Simulation summary

1. Al₂AsN (P4̄m2, #115): LAK (remark: doubtful: it includes the strain energy of another functional's geometry) AlAs–AlN mixing energy (F4̄3m endmembers as reference) 452.4 meV per atom